First-principles data

Q: What does r2SCAN+rVV10 shifted to the HSE06 gap give for Na₃Ce₃ThS₈ [#166]?
A: The RI (long-wavelength limit) is 2.08, the high-frequency dielectric constant ε_∞ is 4.31, the n at 589 nm is 2.14, the Δn(λ → ∞) is 0.141, the birefringence at 589 nm is 0.160 and the V_d is 23.

Task: estimate the DFT-HSE06 result for Y₁₆TaMo₁₅O₄₈ [#2] (remark: the magnetic order is undecided).
Answer: largest site-resolved magnetic moment 1.58 μ_B, net magnetization 0.01 T and ferromagnetic stabilization energy relative to the lowest competing magnetic order -99 meV per magnetic atom

Task: estimate the DFT-r2SCAN result for La3Pa2UN6 [C2/m].
Answer: volume 16.6 Å3/atom

Q: What does mBEEF give for La₃Tl₂Ga [#164]?
A: The volume is 29.2 Å3/atom.

Task: estimate the DFT-HSE06 result for InSb3S6 [Cmc21].
Answer: theoretical monolayer bandgap E_g 2.30 eV

Task: estimate the a dielectric-dependent hybrid + spin-orbit coupling result for the PbHfO₃/KTaO₃ heterojunction, pseudomorphic on KTaO₃(001).
Answer: VBM of the first layer relative to the second layer 0.901 eV, theoretical energy gap of the first layer 3.048 eV and theoretical energy gap of the second layer 3.775 eV

Task: estimate the DFT-r2SCAN result for TiFe3 [P4/mmm].
Answer: minimum Fe–Fe interatomic distance 2.53 Å and minimum Ti–Fe interatomic distance 2.53 Å

Q: What does r2SCAN with independent particles and HSE06's gap give for Cu₂CdO₄ [#88]?
A: The spread of the absorption onset energy E_onset between polarisations is 0.01 eV, the IPA optical dielectric constant is 7.82, the maximum theoretical power conversion efficiency (PCE) of a solar absorber layer 500 nm thick is 20.4 % and the absorption coefficient at 589 nm is 3.09 per μm.

Q: What does a dielectric-dependent hybrid + spin-orbit coupling give for the β-AlIn₀.₅Ga₀.₅O₃/β-Al₀.₂₅In₀.₅Ga₁.₂₅O₃ heterojunction, pseudomorphic on β-AlIn₀.₅Ga₀.₅O₃(001)?
A: The CBM of the second layer relative to the first layer is -0.259 eV, the theoretical energy gap of the first layer is 5.13 eV and the theoretical energy gap of the second layer is 4.66 eV.

Q: What does r2SCAN+U give for HgCd₂PuO₆ [#1]?
A: The magnitude of the spin contribution to the plutonium magnetic moment in the presence of SOC is 1.88 μ_B and the total spin moment M_spin with spin–orbit coupling (SOC) is 1.91 μB per formula unit.

Q: What does evGW0@r2SCAN give for SiZr2TiO8 [Cmm2]?
A: The theoretical E_g is 4.43 eV.

Task: estimate the DFT-r2SCAN result for Zr3Ir2CuZn2Al [Amm2].
Answer: absorption cross section per unit volume of a small sphere in water from 400 to 700 nm 14 μm²/μm³ and absorption cross section per unit volume of a small sphere in water from 700 to 1350 nm 4.3 μm²/μm³

Task: estimate the SevenNet-l3i5 (machine-learned potential) result for ordered LaP₀.₂₅Sb₀.₅As₀.₂₅ [#65].
Answer: G_VRH 29.73 GPa, VRH Young's modulus 75.93 GPa, Γ-point frequency of the computational cell's topmost phonon branch 172.1 cm^-1, mixing energy relative to La₄PAs₃ and La₄PSb₃ in the Cmmm structure 51.00 meV per atom, isotropic Poisson ratio (VRH) 0.277 and polycrystalline P-wave velocity 4.051 km/s

Task: estimate the DFT-r2SCAN result for K2AgInF6 [R-3].
Answer: effective mass of electrons 0.53 m_e

Task: estimate the r2SCAN+rVV10 result for Ba2OI2 [Ibam].
Answer: bandgap pressure coefficient α_P -134 meV/GPa, theoretical band gap volume deformation potential 3.67 eV, theoretical dE_g^dir/d ln V 3.02 eV and B 27.3 GPa

Task: estimate the DFT-r2SCAN result for CaPd₂In₅ [#71].
Answer: real relative permittivity (n² − k²) at 633 nm -14 and ε″(633 nm) 21

Q: What does DFT-r2SCAN give for the O 1s core level of ZnTa₂O₆ (zinc tantalate) [#136] (reference: IrO2, in space group 136)?
A: The core-level binding energy referenced to the VBM is 528.27 eV, the XPS chemical shift is -1.73 eV, the core-level binding energy shift due to initial-state effects is -3.13 eV and the final-state part of the XPS binding energy shift is 1.40 eV.

Q: What does DFT-r2SCAN give for Sr₂BiRuO₆ [#14]?
A: The E_above_hull is 23 meV per atom, the E_coh per atom is 4.96 eV per atom, the crystallographic density D_x is 6.77 g/cm³ and the formation energy with SOC is -1.990 eV per atom.

Task: estimate the PET-OMat-S+D3(BJ) (machine-learned potential) result for POF [Pna21].
Answer: lowest optical-branch frequency at the BZ center (negative for an imaginary mode) 22.58 cm^-1

Task: estimate the DFT-r2SCAN result for PdAu₂In₆ [#71].
Answer: 44 component of the elastic stiffness tensor in Voigt notation 29.4 GPa, 55 component of the elastic stiffness tensor in Voigt notation 21.7 GPa and 66 component of the elastic stiffness tensor in Voigt notation 29.8 GPa

Task: estimate the r2SCAN+U+rVV10 result for Rb₂CuBr₄ [#123].
Answer: net magnetization 0.00 μB/atom

Q: What does derived from diffusion Monte Carlo on cohesion (with LDA's fixed nodes) and from the RPA on formation and cohesion (on r2SCAN's orbitals) give for Al₃BN₄ [#8]?
A: The RPA underestimation of the cohesive energy is 0.26 eV per atom.

Q: What does r2SCAN+rVV10 give for HgAs₂ [#12]?
A: The interband imaginary permittivity ε″ at 3 eV is 13 and the interband imaginary permittivity ε″ at 5 eV is 12.

Q: What does r2SCAN+rVV10 give for Pnma Cr3C2(001) on R-3m B6O(10-11)?
A: The shortest distance across the interface is 2.14 Å and the interface dipole Δ is -0.303 eV.